Computed values

Compound  Space group  Theory  Shortest Cr–Rh bond length [Å]  Shortest Mo–Ir bond length [Å]
MoCrRhIr  Pmmm  r2SCAN  2.70  2.70